SrIn$_2$P$_2$ [P6$_3$/mmc] by the Wannier-Mott model (on r²SCAN's masses and permittivity) (remark: by the Wannier-Mott model) -> calculated exciton binding energy included in the optical gap 0.01 eV